First-principles data

the lanthanum manganese tin sulfide La₆MnSn₂S₁₄ (P3, No. 143) was studied in r²SCAN, where its rms vibrational amplitude of lanthanum along a single axis at T = 298 K equals 0.094 Å, its rms vibrational amplitude of manganese along a single axis at T = 298 K equals 0.112 Å, its rms vibrational amplitude of tin along a single axis at T = 298 K equals 0.095 Å and its rms vibrational amplitude of sulfur along a single axis at T = 298 K equals 0.100 Å.
LiGaAl2SnAs4 (R3m) was studied in r²SCAN, where its modulus of rigidity equals 28 GPa and its elastic modulus equals 70 GPa.
Within r2SCAN+rVV10 shifted to the HSE06 gap, the thallium gold bromide TlAuBr₂ (C2/m, No. 12) is found to have a photon energy hν at the 1 per micron onset of direct absorption of 3.42 eV, a calculated offset of the absorption onset above the band gap of 0.48 eV, a photon energy hν at the 10 per micron onset of direct absorption of 3.82 eV, a coefficient of direct absorption for 589 nm light of 0.00 per μm and a photovoltaic efficiency limit of a 0.5 μm film from direct optical transitions of 1.5 %.
Within r²SCAN, ordered Rb₀.₅K₀.₅F (R-3m, No. 166) is found to have an EFG Vzz (Rb) of -2.27 ×10²¹ V/m², an asymmetry parameter of the electric field gradient at Rb of 0.00, a magnitude of CQ(Rb) of 7.32 MHz, a highest Rb NQR frequency of 3.66 MHz, an EFG Vzz (K) of 0.82 ×10²¹ V/m² and an asymmetry parameter of the electric field gradient at K of 0.00.
the Ta-Co-Al compound TaCo₂Al₂ (Fmmm, No. 69) was studied in LDA, where its magnetization M equals 0.52 μB/atom.
the niobium titanium bismuth antimonide Nb₂Ti₂BiSb (I4mm, No. 107) was studied in HSE06, where its calculated E_gap equals 0.00 eV.
A Ge substitutional on Al (next to 1 As and 3 P) in Ga₃Al₃P₅As (P2, No. 3) (1 in every 6 substituted) was studied in r2SCAN+rVV10, where its substitution energy E_sub equals 2.19 eV.
Within HSE06, a vacancy on the O sublattice in aluminum titanium oxide Al₄TiO₈ (C2/m, No. 12) (4i position, fractional coordinates 0.36, 0, 0.54) (remark: further charges may be stable) is found to have an E(2+/+) - E_VBM of 3.53 eV and an E_CBM - E(2+/+) of 0.64 eV.
Al₂AsPSe₈ (C2, No. 5) was studied in rVV10 (remark: without LO-TO splitting), where its highest Γ-point phonon frequency equals 393 cm-1.
Pu₃O₄Te (P4/mmm, No. 123) was studied in r²SCAN, where its bandgap calculated with spin–orbit coupling (SOC) equals 0.00 eV.
Within r²SCAN, the titanium iron phosphide Ti₃Fe₄P₄ (Immm, No. 71) is found to have a Ti 3d projected DOS at the Fermi level (states/eV per Ti atom) of 0.73, a Fe 3d projected DOS at the Fermi level (states/eV per Fe atom) of 0.85 and a P 3p projected DOS at the Fermi level (states/eV per P atom) of 0.084.
Sc3Ru2In (P4/mmm) was studied in r²SCAN (remark: metallic, and in good metals electrons carry most of the heat), where its bulk-to-shear modulus ratio equals 2.08, its longitudinal sound velocity equals 5.21 km s⁻¹, its shear-wave speed cs equals 2.82 km s⁻¹, its Debye sound velocity vD equals 3.15 km s⁻¹, its Debye temperature (ΘD) equals 356 K and its minimal lattice thermal conductivity (k_min) equals 0.87 W/(m·K).